TaRuAs [F-43m], +3% biaxial strain in the (111) plane; r²SCAN; unit cell dimension a 6.009 Å; volumetric mass density 10.95 g/cm^3; average nearest-neighbour interatomic distance 2.542 Å; minimum first-shell distance around Ta 2.535 Å; first-shell Ta bond distance (max.) 2.624 Å; strain perpendicular to the (111) plane -2.636 %